With r²SCAN, we obtain for Zn on Hf's site in amorphous HfO2 (mean over sites) (remark: the same calculation in HSE06 failed its lab check; a learned potential made the glass) a trap level E_t − E_v (0/-) of 1.05 eV, a trap level E_t − E_v (-/2-) of 0.46 eV and a trap level E_t − E_v (0/2-) of 0.76 eV.